PBEsol run on dhcp lanthanum (P6_3/mmc) finished: volume of the unit cell (4 atoms) = 136.9 Å³
r2SCAN run on orthorhombic RbCu2CrS4 (Ama2) finished: cell volume (32 atoms) = 729.0 Å³, volume per atom = 22.78 Å³